Computed values

crystal; space group; method; volume [Å³/atom]
cubic CdDy2Te4; Fd-3m; r2SCAN+rVV10; 34.9